Computed values

* zinc oxide (Cmc21): rigid-ion Morse (force field) volume of the conventional unit cell 93.04 Å³, number of formula units Z 4, volume per atom 11.63 Å³
* DyNiGe2 (Cmcm): DFT-r2SCAN unit cell volume 279.2 Å³, number of formula units Z 4
* SrAuP (I-4m2): AM05 unit cell volume (12 atoms) 272.4 Å³
* AuAg3 (Pmmn): EAM (force field) cell volume V (Z = 2) 135.3 Å³
* zinc blende vanadium nitride: DFT (LDA) cell volume 82.51 Å³, number of atoms in the cell 8
* Al5NAs4 (Imm2): r2SCAN+rVV10 unit-cell volume 392.4 Å³, number of atoms in the cell 20
* Y4AsP2 (C2/c): DFT-PBE unit-cell volume 722.7 Å³, number of atoms in the cell 28
* fluorite-type lutetium dihydride (Fm-3m): DFT-r2SCAN volume of the conventional unit cell (Z = 4) 124.4 Å³, volume per atom 10.37 Å³